Q: What does LDA+U give for GdPd<sub>3</sub>B (Pm-3m)?
A: The density of states within about 0.2 eV of the Fermi level is 0.691 states/eV per atom and the spin polarisation near the Fermi level is -0.17 %.

Q: What does r2SCAN+rVV10 give for ordered MgSnSb<sub>1.5</sub>P<sub>0.5</sub> (C2)?
A: The density is 4.48 g/cm³, the energy above competing phases is 83 meV/atom and the cohesive energy is 3.04 eV/atom.

Task: estimate the r2SCAN+U result for monoclinic Li<sub>2</sub>MnO<sub>3</sub>.
Answer: vibrational free energy (50 K) 78 meV/atom, vibrational free energy (100 K) 77 meV/atom, vibrational free energy (200 K) 73 meV/atom, vibrational free energy (298 K) 62 meV/atom, vibrational free energy (600 K) -4 meV/atom and vibrational free energy (1000 K) -146 meV/atom

Q: What does vdW-DF-C09 give for CaN2 (I4/mmm)?
A: The resistivity times mean free path, ρλ (in the basal plane) is 13.38 10⁻¹⁶ Ω m² and the resistivity times mean free path, ρλ (along c) is 6.265 10⁻¹⁶ Ω m².

Q: What does DFT (PBEsol) give for RbBe<sub>2</sub>F<sub>5</sub> (C2) (remark: without LO-TO splitting)?
A: The highest zone-center phonon frequency is 951 cm-1.

Q: What does DFT (r2SCAN) give for HfAuZn<sub>11</sub> (C2/m)?
A: The elastic constant (C11) is 165 GPa, the elastic constant (C12) is 79.4 GPa, the elastic constant (C13) is 84.9 GPa, the elastic constant (C22) is 178 GPa, the elastic constant (C23) is 85.9 GPa and the elastic constant (C33) is 176 GPa.

Task: estimate the DFT (r2SCAN) result for YbMgAu (Pnma).
Answer: electrons per atom (filled shells, Yb 5d) 2.1, band centre from the Fermi level (filled shells, Yb 5d) -2.80 eV, electrons per atom (filled shells, Yb 4f) 13.8, band centre from the Fermi level (filled shells, Yb 4f) -0.33 eV, electrons per atom (filled shells, Au 5d) 9.7 and band centre from the Fermi level (filled shells, Au 5d) -5.18 eV

Q: What does a dielectric-dependent hybrid+SOC give for the junction between KNbO<sub>3</sub> and AgNbO<sub>3</sub>, strained to AgNbO<sub>3</sub> (001)?
A: The hole barrier from the first layer into the second is -0.763 eV, the calculated first layer's gap is 2.962 eV and the calculated second layer's gap is 2.263 eV.